Simulation summary

Crystal	Symmetry	Theory	Result
VNbN2	P-6m2	PET-MAD-S 1.6 (machine-learned potential)	unit cell volume 38.91 Å³; number of atoms in the cell 4; volume per atom 9.728 Å³
C5H5N3O	P21/c	r2SCAN+rVV10	unit cell volume (Z = 4) 507.9 Å³
Zn2CdMgSe3S	Cm	CAM-B3LYP	unit cell volume 390.9 Å³; number of formula units Z 2
Ce4Pt3GeIn2	Amm2	DFT-HSE06	unit cell volume (20 atoms) 453.9 Å³
Sr2RaF6	I4/mmm	DFT-HSE06	unit cell volume 325.5 Å³; number of atoms in the cell 18; volume per atom 18.08 Å³
LiNa2As	P63/mmc	DFT-r2SCAN	unit cell volume 171.7 Å³; number of atoms in the cell 8
GaAlIn2Te4	I-42m	HISS	unit cell volume 492.3 Å³; number of formula units Z 2; volume per atom 30.77 Å³
MoSTe	R3m	r2SCAN+rVV10	unit cell volume (hexagonal axes) 191.9 Å³; number of formula units Z 3; volume per atom 21.33 Å³